| crystal | symmetry | case | experimental value | functional | result |
|---|---|---|---|---|---|
| LaTiPt2Ge2 | P-3m1 | on the lattice of LaScPt2Ge2 | - | PBEsol+DMFT | electronic specific heat coefficient 9.570 mJ/(mol K²) |
| Ca2MgFeO6 | C2/m | - | - | r2SCAN+U | energy above the ground-state hull 109 meV atom⁻¹; total DOS at the Fermi energy 0.41 per eV per atom; bare Sommerfeld coefficient 9.5 mJ/(mol K²); crystal density 3.92 g/cm³ |
| MgHfB4 | P6/mmm | - | - | r²SCAN | energy above the ground-state hull 29 meV atom⁻¹; cohesive energy 6.07 eV atom⁻¹; total DOS at the Fermi energy 0.11 per eV per atom; bare Sommerfeld coefficient 1.56 mJ/(mol K²); crystal density 6.93 g/cm³; formation energy with SOC -0.597 eV atom⁻¹ |
| Sc4Mg5Ni2 | P2/m | - | - | r²SCAN | energy above the ground-state hull 17 meV atom⁻¹; cohesive energy 3.27 eV atom⁻¹; total DOS at the Fermi energy 0.68 per eV per atom; bare Sommerfeld coefficient 17.7 mJ/(mol K²); crystal density 2.98 g/cm³ |
| Zr7Bi | Fm-3m | - | - | r²SCAN | energy above the ground-state hull 59 meV atom⁻¹; cohesive energy 5.37 eV atom⁻¹; total DOS at the Fermi energy 1.28 per eV per atom; bare Sommerfeld coefficient 24.08 mJ/(mol K²); crystal density 7.61 g/cm³; formation energy with SOC -0.086 eV atom⁻¹ |
| Ti5As3N | P63/mcm | - | - | r²SCAN | energy above the ground-state hull 41 meV atom⁻¹; cohesive energy 5.30 eV atom⁻¹; total DOS at the Fermi energy 0.73 per eV per atom; bare Sommerfeld coefficient 15.48 mJ/(mol K²); crystal density 6.27 g/cm³ |
| ThAg2P2 | P-3m1 | - | - | r²SCAN | vibrational entropy at 50 K 29.0 J/(mol K); vibrational entropy at 100 K 75.0 J/(mol K); vibrational entropy at 200 K 143.0 J/(mol K); vibrational entropy at 298 K 188.5 J/(mol K); vibrational entropy at 600 K 273.0 J/(mol K); vibrational entropy at 1000 K 336.0 J/(mol K) |
| Mg2Ge | P4/nmm | - | Mg2Ge (Fm-3m): standard entropy = 20.67 cal/(mol K) (298 K) | GGA-PBEsol | S_298.15 100.29 J/(mol K) |